Calculated properties

formula  symmetry  system  theory  remark  result
CuInZrTe3  Cmcm  -  r2SCAN+rVV10  -  volume-specific absorption cross-section σ_abs/V of a small sphere in H₂O (400–700 nm) 12 μm²/μm³; volume-specific absorption cross-section σ_abs/V of a small sphere in H₂O (700–1350 nm) 2.6 μm²/μm³
orthorhombic Ag3S2Se2V  Cmm2, orthorhombic  -  r2SCAN and r2SCAN+rVV10  signs depend on the cell's orientation  EO coefficient r33 1.31 pm/V; EO coefficient r13 1.01 pm/V; EO coefficient r51 0.43 pm/V; EO coefficient r23 0.09 pm/V; EO coefficient r42 -0.09 pm/V
monoclinic Cu2MnSe2SnTe2  C2, monoclinic  300 K  r2SCAN+rVV10  -  3rd-order/2nd-order force ratio in percent for thermal displacements with classical statistics 23; four-phonon percentage of the total scattering rate of heat-carrying phonons 16; coherences' conductivity κC as a percentage of total lattice thermal conductivity 2
non-crystalline Ge14Se50Te36  -  -  r2SCAN+rVV10  a learned potential made the glass; this method failed its lab check; its conductivities tend to be low  κ at 300 K in the Allen-Feldman model 0.127 W/m·K; thermal diffusivity D at T = 300 K 0.105 mm²/s
Th2N2S  P-3m1  at 600 K  r2SCAN  -  3rd-order/2nd-order force ratio in percent for thermal displacements with classical statistics 17; four-phonon percentage of the total scattering rate of heat-carrying phonons 9; coherences' conductivity κC as a percentage of total lattice thermal conductivity 1
tetragonal Ca2NiPt4Si3  P-4m2, tetragonal  -  r2SCAN  elastically unstable  C11 169 GPa; C12 87.8 GPa; C13 142 GPa; C33 200 GPa; C44 34.3 GPa; C66 -11.7 GPa
hexagonal AuCaSb  P63/mmc, hexagonal  -  r2SCAN with spin–orbit coupling  The undoped crystal's own electrons and holes change the coefficient by 10 μV/K or more up to 10²⁰ per cm³ at 300 K, up to 10²⁰ at 600 K and up to 10²⁰ at 900 K, and the second set's often at heavier doping and lower temperature too. Those values, of which some even have their sign reversed, hang on the overlap, and on giving electrons and holes the same relaxation time. r2SCAN can close a real gap  intrinsic carrier concentration at 300 K 3.3e+19 cm⁻³; intrinsic carrier concentration at 600 K 5.7e+19 cm⁻³; intrinsic carrier concentration at 900 K 1e+20 cm⁻³
CaF2(110) [Fm-3m] on an AlAs(110) [F-43m] substrate  -  -  r2SCAN+rVV10  -  work of separation (WoS) 1.21 J m⁻²; shortest interfacial contact distance 1.80 Å; interfacial dipole -2.63 eV